- Y3Rh2In4 (P-6): DFT-r2SCAN unit cell volume 201.8 Å³, number of formula units Z 1, volume per atom 22.42 Å³
- cubic Ag5Sr (F-43m): vdW-DF volume of the conventional unit cell 550.5 Å³, number of formula units Z 4, volume per atom 22.94 Å³